First-principles data

At the LDA level, CaNi2Si2 [I4/mmm] (using the LaNi2Si2 cell parameters) shows a N(E) within ~0.2 eV of EF of 0.568 states/eV per atom.
At the r2SCAN level, NaMgP [P63/mmc] shows an enthalpy of formation of -0.63 eV per atom.
According to PBEsol, HgZnS2 [Cm] (+1.6% biaxial strain in the (001) plane) has a hole effective mass mh* harmonically averaged over directions of 0.160 m₀.
As measured, TiS (P63/mmc) has a formation enthalpy of -65 kcal/mol, or -1.41 eV/atom (298 K). At the r2SCAN level, TiS [P63/mmc] shows an enthalpy of formation of -1.59 eV per atom.
At the SevenNet-l3i5 (machine-learned potential) level, HfSnS3O [Cm] shows an enthalpy of formation of -1.23 eV per atom.
At the PBEsol+DMFT at 600 K with a fixed double counting, paramagnetic level, C14 HfFe2 (double counting: fixed, kelvin: 600) shows a computed paramagnetic-phase band gap from dynamical mean-field theory of 0.0 eV, an effective mass enhancement from dynamical mean-field theory of 2.1, a DMFT electronic specific heat coefficient per formula unit of 34.7 mJ/(mol K²), a maximum persistent local magnetic moment along one axis in the paramagnetic state (DMFT) of 0.9 μ_B and a maximum root-mean-square z component of the instantaneous local moment in DMFT of 2.03 μ_B.
According to PBEsol, LiBaF3 [Pm-3m] (+3% uniaxial strain along [001]) has a minimum optical phonon frequency ω_min at the Γ point (imaginary modes negative) of 106.4 cm-1, an orientation-averaged phonon thermal conductivity at 300 K of 2.188 W/m-K, a κ_lat ⊥ c at 300 K of 2.255 W/m-K, a lattice thermal conductivity κL along c at 300 K of 2.053 W/m-K and a direction-averaged lattice contribution to the thermal conductivity at 300 K with every element isotopically pure of 2.196 W/m-K.
According to r2SCAN, GdAu4Zn2 [I4/mmm] has a magnetic moment per atom of 1.04 Bohr magnetons per atom.
Experiment gives Li2NiF4 (inverse spinel, Fd-3m) a density of 3.44 g/cm³. At the r2SCAN+U level, dilithium nickel tetrafluoride [Pbam] shows a mass per unit volume of 3.59 g cm⁻³ and an energy above the lowest-energy combination of other phases of 22 meV atom⁻¹.
According to r2SCAN+rVV10, HfPS2 [P-3m1] has a mass per unit volume of 5.15 g cm⁻³, an energy above the lowest-energy combination of other phases of 61 meV atom⁻¹ and an atomization energy per atom of 5.39 eV per atom.
At the PW91 level, stannite Cu2CdSiTe4 (+2.4% strain applied along the [110] axis) shows a computed minimum direct energy gap of 0.299 eV.
According to r2SCAN+rVV10, CsCuF4 [P4/mbm] (spin-unpolarized) has an average volume per atom of 16.1 A^3/atom.
Experimentally, RbCl (Fm-3m) has a density of 2.8222 g/cm³ (single crystal, 222 K) and a cohesive energy of 3.3 eV per atom. At the r2SCAN+rVV10 level, rubidium chloride [Pm-3m] shows a mass per unit volume of 3.42 g cm⁻³, an energy above the lowest-energy combination of other phases of -357 meV atom⁻¹ and an atomization energy per atom of 3.35 eV per atom.
According to r2SCAN, SrHgAs2O7 [P-1] has an enthalpy of formation of -1.66 eV per atom.
According to r2SCAN+rVV10, Hf3Zr2Sb3 [P63/mcm] has a mass per unit volume of 10.35 g cm⁻³, an energy above the lowest-energy combination of other phases of 71 meV atom⁻¹, an atomization energy per atom of 5.67 eV per atom and a total density of states (TDOS) at EF of 0.91 per eV per atom.
At the VASP (PBEsol) level, Sb-doped Si (3×10¹³ cm⁻³) under −0.025% strain (remark: the next with an even envelope) shows a spacing to the next energy level of 6.54 meV.